Simulation summary

B31 rhodium silicide; r2SCAN + SOC (remark: The undoped crystal's own electrons and holes change the coefficient by 10 μV/K or more up to 10²¹ per cm³ at 300 K, up to 10²¹ at 600 K and up to 10²¹ at 900 K, and the second set's often at heavier doping and lower temperature too. Those values, of which some even have their sign reversed, hang on the overlap, and on giving electrons and holes the same relaxation time. HSE06 gives these bands no gap); thermoelectric power of the undoped crystal parallel to the a axis at 300 K: 8 μV K⁻¹; thermoelectric power of the undoped crystal parallel to the a axis at 600 K: 23 μV K⁻¹; thermoelectric power of the undoped crystal parallel to the a axis at 900 K: 29 μV K⁻¹; Sb (undoped, 300 K): -33 μV K⁻¹; Sb (undoped, 600 K): -45 μV K⁻¹; Sb (undoped, 900 K): -48 μV K⁻¹
CdI2-type SiS2 (P-3m1); r2SCAN + SOC; S (undoped, 900 K): -322 μV K⁻¹
tetragonal Au₂BaTe₂ (I4₁/amd, No. 141); HSE06 + SOC; thermoelectric power of the undoped crystal parallel to the a axis at 900 K: -71 μV K⁻¹; intrinsic Seebeck coefficient along the c axis at 900 K: -767 μV K⁻¹
Mg6Sn2Si (Immm); HSE06 + SOC; S (undoped, 300 K): -144 μV K⁻¹; S (undoped, 600 K): -126 μV K⁻¹; S (undoped, 900 K): -114 μV K⁻¹
hexagonal AsBaGaO (P6₃mc, No. 186); r2SCAN + SOC; S (undoped, 600 K): -742 μV K⁻¹; S (undoped, 900 K): -531 μV K⁻¹
AgPSe (Pnma); r2SCAN + SOC (remark: The undoped crystal's own electrons and holes change the coefficient by 10 μV/K or more up to 10²⁰ per cm³ at 300 K, up to 10²⁰ at 600 K and up to 10²¹ at 900 K, and the second set's often at heavier doping and lower temperature too. Those values, of which some even have their sign reversed, hang on the overlap, and on giving electrons and holes the same relaxation time. r2SCAN can close a real gap); intrinsic Seebeck coefficient along the c axis at 600 K: 38 μV K⁻¹; intrinsic Seebeck coefficient along the c axis at 900 K: 53 μV K⁻¹
tetragonal Ba₂BiCa₂OSb (I4mm, No. 107); r2SCAN + SOC (remark: The undoped crystal's own electrons and holes change the coefficient by 10 μV/K or more up to 10¹⁹ per cm³ at 600 K and up to 10¹⁹ at 900 K, and the second set's often at heavier doping and lower temperature too. Those values hang on the gap, and on giving electrons and holes the same relaxation time. r2SCAN usually makes a gap too narrow. HSE06 gives these bands a gap of 0.39 eV); S (undoped, 600 K): -5 μV K⁻¹; S (undoped, 900 K): -8 μV K⁻¹
rhombohedral CdGaSbTe (R3m, No. 160); r2SCAN + SOC (remark: The undoped crystal's own electrons and holes change the coefficient by 10 μV/K or more up to 10¹⁸ per cm³ at 300 K, up to 10¹⁹ at 600 K and up to 10¹⁹ at 900 K, and the second set's often at heavier doping and lower temperature too. Those values, of which some even have their sign reversed, hang on the gap, and on giving electrons and holes the same relaxation time. r2SCAN usually makes a gap too narrow. HSE06 gives these bands a gap of 0.41 eV); S (undoped, 300 K): -159 μV K⁻¹; S (undoped, 600 K): -116 μV K⁻¹; S (undoped, 900 K): -106 μV K⁻¹
monoclinic Ag₂In₂S₅Zn (Cm, No. 8); HSE06 + SOC; S (undoped, 900 K): -459 μV K⁻¹
monoclinic ordered AgTe₀.₅SeS₀.₅ (Cc, No. 9); HSE06 + SOC; Seebeck coefficient S of the undoped material in its most conductive direction at 600 K: 212 μV K⁻¹; Seebeck coefficient S of the undoped material in its most conductive direction at 900 K: 136 μV K⁻¹; intrinsic Seebeck coefficient along the second most conductive axis at 600 K: -352 μV K⁻¹; intrinsic Seebeck coefficient along the second most conductive axis at 900 K: -138 μV K⁻¹; undoped Seebeck coefficient along the third-best conducting direction at 900 K: -17 μV K⁻¹
Cd2SeS (I-42d); HSE06 + SOC; S (undoped, 900 K): -697 μV K⁻¹
InAlO2 (R-3m); HSE06 + SOC; thermoelectric power of the undoped crystal parallel to the a axis at 300 K: 217 μV K⁻¹; thermoelectric power of the undoped crystal parallel to the a axis at 600 K: 146 μV K⁻¹; thermoelectric power of the undoped crystal parallel to the a axis at 900 K: 103 μV K⁻¹; intrinsic Seebeck coefficient along the c axis at 300 K: -763 μV K⁻¹; intrinsic Seebeck coefficient along the c axis at 600 K: -533 μV K⁻¹; intrinsic Seebeck coefficient along the c axis at 900 K: -443 μV K⁻¹